Computed values

According to r²SCAN + SOC, holes in Al3BN4 in Cm has a Seebeck coefficient at 300 K (doping 1e+18 per cm³) of 611 μV/K, a Seebeck coefficient at 300 K (doping 1e+19 per cm³) of 414 μV/K, a Seebeck coefficient at 300 K (doping 1e+20 per cm³) of 231 μV/K and a Seebeck coefficient at 300 K (doping 1e+21 per cm³) of 97 μV/K.

At the HSE06 + SOC level, conduction electrons in gamma-GaSe in #160 shows a Seebeck coefficient at 300 K (doping 1e+18 per cm³) of -458 μV/K, a Seebeck coefficient at 300 K (doping 1e+19 per cm³) of -295 μV/K, a Seebeck coefficient at 300 K (doping 1e+20 per cm³) of -160 μV/K and a Seebeck coefficient at 300 K (doping 1e+21 per cm³) of -45 μV/K.

According to HSE06 + SOC, conduction electrons in tetragonal Zn5In2S8 in #119 has a Seebeck coefficient at 300 K (doping 1e+18 per cm³) of -292 μV/K, a Seebeck coefficient at 300 K (doping 1e+19 per cm³) of -120 μV/K and a Seebeck coefficient at 300 K (doping 1e+20 per cm³) of -32 μV/K.

At the HSE06 + SOC level, holes in monoclinic SrBiCuSe3 in #11 shows a Seebeck coefficient at 300 K (doping 1e+18 per cm³) of 628 μV/K, a Seebeck coefficient at 300 K (doping 1e+19 per cm³) of 429 μV/K, a Seebeck coefficient at 300 K (doping 1e+20 per cm³) of 228 μV/K and a Seebeck coefficient at 300 K (doping 1e+21 per cm³) of 19 μV/K.

At the HSE06 + SOC level, holes in orthorhombic Na2AgSb in #63 shows a Seebeck coefficient at 300 K (doping 1e+18 per cm³) of 418 μV/K, a Seebeck coefficient at 300 K (doping 1e+19 per cm³) of 230 μV/K, a Seebeck coefficient at 300 K (doping 1e+20 per cm³) of 108 μV/K and a Seebeck coefficient at 300 K (doping 1e+21 per cm³) of 79 μV/K.

According to r²SCAN + SOC, holes in monoclinic Ba2Cu2S3 in #12 (remark: The undoped crystal's own electrons and holes change the coefficient by 10 μV/K or more up to 10¹⁸ per cm³ at 600 K and up to 10¹⁹ at 900 K, and the second set's often at heavier doping and lower temperature too. Those values, of which some even have their sign reversed, hang on the gap, and on giving electrons and holes the same relaxation time. r2SCAN usually makes a gap too narrow. HSE06 gives these bands a gap of 1.49 eV) has a Seebeck coefficient at 300 K (doping 1e+18 per cm³) of 576 μV/K, a Seebeck coefficient at 300 K (doping 1e+19 per cm³) of 379 μV/K, a Seebeck coefficient at 300 K (doping 1e+20 per cm³) of 197 μV/K and a Seebeck coefficient at 300 K (doping 1e+21 per cm³) of 76 μV/K.

According to r²SCAN + SOC, holes in tetragonal AgMg2GaTe4 in #121 has a Seebeck coefficient at 300 K (doping 1e+18 per cm³) of 477 μV/K, a Seebeck coefficient at 300 K (doping 1e+19 per cm³) of 289 μV/K, a Seebeck coefficient at 300 K (doping 1e+20 per cm³) of 139 μV/K and a Seebeck coefficient at 300 K (doping 1e+21 per cm³) of 44 μV/K.

At the r²SCAN + SOC level, holes in cubic BaB6 in #221 (remark: The undoped crystal's own electrons and holes change the coefficient by 10 μV/K or more up to 10¹⁹ per cm³ at 300 K, up to 10²⁰ at 600 K and up to 10²⁰ at 900 K, and the second set's often at heavier doping and lower temperature too. Those values, of which some even have their sign reversed, hang on the gap, and on giving electrons and holes the same relaxation time. r2SCAN usually makes a gap too narrow. HSE06 gives these bands a gap of 0.40 eV) shows a Seebeck coefficient at 300 K (doping 1e+18 per cm³) of 18 μV/K, a Seebeck coefficient at 300 K (doping 1e+19 per cm³) of 106 μV/K, a Seebeck coefficient at 300 K (doping 1e+20 per cm³) of 128 μV/K and a Seebeck coefficient at 300 K (doping 1e+21 per cm³) of 47 μV/K.

According to HSE06 + SOC, conduction electrons in monoclinic BaSn2O2(OH)2 in #11 has a Seebeck coefficient at 300 K (doping 1e+18 per cm³) of -522 μV/K, a Seebeck coefficient at 300 K (doping 1e+19 per cm³) of -326 μV/K, a Seebeck coefficient at 300 K (doping 1e+20 per cm³) of -146 μV/K and a Seebeck coefficient at 300 K (doping 1e+21 per cm³) of -47 μV/K.

At the HSE06 + SOC level, holes in gamma-Bi2MoO6 shows a Seebeck coefficient at 300 K (doping 1e+18 per cm³) of 668 μV/K, a Seebeck coefficient at 300 K (doping 1e+19 per cm³) of 470 μV/K, a Seebeck coefficient at 300 K (doping 1e+20 per cm³) of 276 μV/K and a Seebeck coefficient at 300 K (doping 1e+21 per cm³) of 115 μV/K.

At the r²SCAN + SOC level, holes in B2 CdO (remark: The undoped crystal's own electrons and holes change the coefficient by 10 μV/K or more up to 10²¹ per cm³ at 300 K, up to 10²¹ at 600 K and up to 10²¹ at 900 K, and the second set's often at heavier doping and lower temperature too. Those values hang on the overlap, and on giving electrons and holes the same relaxation time. r2SCAN can close a real gap. HSE06 gives these bands no gap) shows a Seebeck coefficient at 300 K (doping 1e+18 per cm³) of 13 μV/K, a Seebeck coefficient at 300 K (doping 1e+19 per cm³) of 14 μV/K, a Seebeck coefficient at 300 K (doping 1e+20 per cm³) of 22 μV/K and a Seebeck coefficient at 300 K (doping 1e+21 per cm³) of 58 μV/K.

At the HSE06 + SOC level, holes in cubic InF3 in #221 shows a Seebeck coefficient at 300 K (doping 1e+18 per cm³) of 690 μV/K and a Seebeck coefficient at 300 K (doping 1e+19 per cm³) of 491 μV/K.

According to r²SCAN + SOC, conduction electrons in chalcopyrite NaPN2 has a Seebeck coefficient at 300 K (doping 1e+18 per cm³) of -484 μV/K, a Seebeck coefficient at 300 K (doping 1e+19 per cm³) of -289 μV/K, a Seebeck coefficient at 300 K (doping 1e+20 per cm³) of -116 μV/K and a Seebeck coefficient at 300 K (doping 1e+21 per cm³) of -31 μV/K.

According to HSE06 + SOC, holes in trigonal Ge5As2Te8 in #164 has a Seebeck coefficient at 300 K (doping 1e+18 per cm³) of 224 μV/K and a Seebeck coefficient at 300 K (doping 1e+19 per cm³) of 99 μV/K.

At the r²SCAN + SOC level, conduction electrons in rhombohedral CdInSbS in #160 (remark: The undoped crystal's own electrons and holes change the coefficient by 10 μV/K or more up to 10¹⁹ per cm³ at 300 K, up to 10¹⁹ at 600 K and up to 10²⁰ at 900 K, and the second set's often at heavier doping and lower temperature too. Those values, of which some even have their sign reversed, hang on the gap, and on giving electrons and holes the same relaxation time. r2SCAN usually makes a gap too narrow. HSE06 gives these bands a gap of 0.04 eV) shows a Seebeck coefficient at 300 K (doping 1e+18 per cm³) of 25 μV/K, a Seebeck coefficient at 300 K (doping 1e+19 per cm³) of -95 μV/K and a Seebeck coefficient at 300 K (doping 1e+20 per cm³) of -33 μV/K.

According to r²SCAN + SOC, conduction electrons in orthorhombic Sr2WO5 in #62 has a Seebeck coefficient at 300 K (doping 1e+18 per cm³) of -681 μV/K, a Seebeck coefficient at 300 K (doping 1e+19 per cm³) of -483 μV/K, a Seebeck coefficient at 300 K (doping 1e+20 per cm³) of -285 μV/K and a Seebeck coefficient at 300 K (doping 1e+21 per cm³) of -89 μV/K.